DFT results

tetragonal TiAlN2(110) [rock salt (100)] on an α-B6O(10-11) substrate by r2SCAN+rVV10 -> shortest distance across 1.58 Å, interface dipole -3.29 eV